Simulation summary

Rh4CsGe2As [P4/nmm] by DFT (r2SCAN) -> unit-cell volume (Z = 2) 337.9 Å³
RuCo2BaO5 [P1] by r2SCAN+U -> unit-cell volume (36 atoms) 468.4 Å³, volume per atom 13.01 Å³
CrBaLi2O4 [I-42m] by DFT (r2SCAN) -> unit-cell volume (Z = 2) 207.8 Å³
Cu2CdSnTe4 [I-42m] by PET-OMat-S (machine-learned potential) -> unit-cell volume 496.9 Å³, number of atoms in the cell 16, volume per atom 31.06 Å³